DFT results

Q: What does OFR2 give for Sn on the Ga site in hexagonal HfPtGa [P-62c, No. 190] (substituted fraction x = 1/12)?
A: The density of states within about 0.4 eV of the Fermi level is 0.310 states/eV per atom.

Q: What does r2SCAN+SOC give for cubic BaFeO3 [Pm-3m, No. 221]?
A: The density of states within about 0.4 eV of the Fermi level is 0.181 states/eV per atom, the largest spin moment on one atom is 3.450 μB and the largest orbital moment on one atom, in size is 0.015 μB.

Task: estimate the hybrid DFT (HSE06) result for Y on the Sc site (site 1 of 2) in monoclinic CaSc4Se5 [C2/m, No. 12] (substituted fraction x = 1/12).
Answer: density of states within about 0.4 eV of the Fermi level 0.334 states/eV per atom

Q: What does DFT (LDA) give for Cl on the S site (4-fold site) in rhombohedral Zr5S8 [R-3m, No. 166] (substituted fraction x = 1/32) (remark: doubtful: the cells may differ in a second way, such as a distortion that only some of them made, so their differences needn't come from the stated change)?
A: The density of states within about 0.4 eV of the Fermi level is 0.381 states/eV per atom.

Q: What does DFT (r2SCAN) give for tetragonal HfPd [P4/nmm, No. 129] (remark: doubtful: the average over energy may be far from the value at the Fermi level itself, and can even change the other way)?
A: The density of states within about 0.4 eV of the Fermi level is 0.844 states/eV per atom.

Task: estimate the r2SCAN+rVV10 result for orthorhombic Sn4Zn4Te3Se5 [Cmm2, No. 35] (Cmm2-ordered, unlike-pair fraction 25%).
Answer: density of states within about 0.4 eV of the Fermi level 0.101 states/eV per atom

Q: What does LAK give for monoclinic Ni4Mo3WSe16 [C2, No. 5]?
A: The density of states within about 0.4 eV of the Fermi level is 0.578 states/eV per atom.

Q: What does AM05 give for a neutral missing Au atom (site 2 of 2) in hexagonal PdAu6Sn [P-6m2, No. 187] (24-atom supercell)?
A: The density of states within about 0.4 eV of the Fermi level is 0.336 states/eV per atom.

Task: estimate the DFT (PBEsol) result for hexagonal GdCo3B2 [P6/mmm, No. 191].
Answer: density of states within about 0.4 eV of the Fermi level 0.635 states/eV per atom, spin polarisation near the Fermi level 4.45 % and largest spin moment on one atom 6.959 μB

Task: estimate the r2SCAN-L result for cubic Pd3In7 [Im-3m, No. 229].
Answer: density of states within about 0.4 eV of the Fermi level 0.238 states/eV per atom

Q: What does r2SCAN+SOC give for a neutral interstitial C atom in tetragonal Mg3AgCu2 [P4/mmm, No. 123] (24-atom supercell)?
A: The density of states within about 0.4 eV of the Fermi level is 0.281 states/eV per atom.

Task: estimate the mTASK result for monoclinic Zr3WSSe7 [Pm, No. 6].
Answer: density of states within about 0.4 eV of the Fermi level 0.232 states/eV per atom

Task: estimate the DFT (PBEsol) result for triclinic Co2PdPtNi5 [P1, No. 1] (remark: doubtful: it relaxed to a cell whose proportions differ from the given one's by over 8%).
Answer: density of states within about 0.4 eV of the Fermi level 1.290 states/eV per atom, spin polarisation near the Fermi level -63.34 % and largest spin moment on one atom 1.856 μB

Q: What does hybrid DFT (HSE06) give for Ti2VC2Si [P-6m2]?
A: The density of states within about 0.4 eV of the Fermi level is 0.317 states/eV per atom.

Q: What does HSE12s give for Co on the Cu site (site 2 of 3) in orthorhombic Ca2Cu4AlGe3 [C222, No. 21] (substituted fraction x = 1/12) (remark: doubtful: the cell isn't fully relaxed)?
A: The density of states within about 0.4 eV of the Fermi level is 0.343 states/eV per atom, the spin polarisation near the Fermi level is -0.47 %, the net spin moment of the cell is 1.994 μB and the largest spin moment on one atom is 2.080 μB.

Task: estimate the r2SCAN+SOC result for orthorhombic Ti3Sn [Cmcm, No. 63].
Answer: density of states within about 0.4 eV of the Fermi level 1.029 states/eV per atom